DFT results

Crystal & Space group & Case & Method & Result & observed \\
\hline
GaNiPdTi & F-43m, No. 216 & - & DFT-r2SCAN & lattice parameter a 6.042 angstrom; crystallographic density D_x 8.514 g cm⁻³; mean nearest-neighbour (NN) spacing 2.616 angstrom; minimum interatomic distance 2.616 angstrom & - \\
NaH & Fm-3m & - & revPBE+D3 & lattice parameter a 4.697 angstrom & a = 4.89 Å (rock salt) \\
AlCo2Hf2Pt2Zn & P-4m2, No. 115 & Cu on the Zn site (CuZn), 1 in 4 & DFT-PBEsol & lattice parameter a 4.377 angstrom; cell parameter along the c axis 6.165 angstrom; mean dopant-site bond length (CN = 8) 2.698 angstrom; change in average atomic volume -0.348 % & - \\
CuGeLa3Se7 & P63, No. 173 & - & DFT-r2SCAN & lattice parameter a 10.776 angstrom; cell parameter along the c axis 6.197 angstrom & a = 10.725 Å (hexagonal) \\
AgBaSb & P-6m2, No. 187 & Bi on the Sb site (BiSb) (site 2 of 2), 1 in 12 & DFT-r2SCAN & lattice parameter a 4.857 angstrom; cell parameter along the c axis 14.11 angstrom; mean dopant-site bond length (CN = 3) 2.872 angstrom; change in average atomic volume 0.419 % & - \\
Mo3S4 & R-3 & - & DFT-r2SCAN & lattice parameter a 9.240 angstrom; cell parameter along the c axis 10.96 angstrom; crystallographic density D_x 5.116 g cm⁻³; mean nearest-neighbour (NN) spacing 2.421 angstrom; smallest first-neighbour distance of sulfur 2.416 angstrom; maximum first-shell bond length around sulfur 2.451 angstrom & a = 9.2, c = 10.88 Å (α), density 5.2 g/cm³ (X-ray density from lattice parameters) \\
CoMnNi2 & P4/mmm, No. 123 & - & DFT-PBEsol & lattice parameter a 3.451 angstrom; cell parameter along the c axis 3.551 angstrom; crystallographic density D_x 9.084 g cm⁻³; mean nearest-neighbour (NN) spacing 2.440 angstrom; average bond length from Mn to its 12 closest atoms 2.464 angstrom & - \\
Cu2Rh & I4/mmm, No. 139 & - & DFT-r2SCAN & lattice parameter a 2.641 angstrom; cell parameter along the c axis 10.61 angstrom; crystallographic density D_x 10.32 g cm⁻³; mean nearest-neighbour (NN) spacing 2.537 angstrom & - \\